First-principles data

Crystal	Space group	Theory	Unscreened plasma energy of free electrons [eV]	Least unscreened plasma energy over polarisations [eV]	Lowest plasmon [eV]	Plasmonic quality −ε1/ε2 at 633 nm	Sunlight absorbed by an opaque piece [%]
Pt<sub>3</sub>In<sub>2</sub>Ga<sub>2</sub>	C2/m	r²SCAN	6.28	4.42	13.77	0.72	35